DFT results

formula	space group	theory	E_f [eV per atom]	expt.
Ir₇Sn₄B₃	P6₃/m, #176	r²SCAN	-0.3	-
CrRh₃Pt₂	Cmmm, #65	r²SCAN	-0.1	-
WCr8	I4/mmm	r²SCAN	0.1	-
vacancy-ordered double perovskite cesium zirconium chloride	-	r²SCAN+rVV10	-2.4	formation enthalpy -1992 kJ/mol (298 K)